Formula; Symmetry; Method; Result
InAlTe₃; P6₃/mmc, #194; LDA; unit cell volume (10 atoms) 303.2 Å³
spinel Tm₂CdS₄; -; BEEF-vdW; unit cell volume (Z = 8) 1413 Å³